First-principles data

At the r2SCAN level, La2Co2Zn3 (C2/m) shows an energy above the ground-state hull of 150 meV/atom, a cohesive energy of 3.23 eV/atom, a total density of states (TDOS) at E_F of 0.57 per eV per atom, a γ_bare of 9.38 mJ/(mol K²) and a density ρ of 7.33 g/cm³.